DFT results

[MACE-MPA-0 (machine-learned potential)] YPd2Mg3 (P6/mmm, No. 191): cell volume (Z = 1) = 122.2 Å³
[PBEsol] BaPt2Cd2 (I4/mmm, No. 139): unit cell volume (Z = 2) = 230.5 Å³
[r²SCAN+SOC] Au5Zn4Al (P4/mmm): unit-cell volume (10 atoms) = 155.9 Å³, volume per atom = 15.59 Å³
[r²SCAN+U] tetragonal SrCrO3 (P4/mmm, No. 123): cell volume V (5 atoms) = 55.65 Å³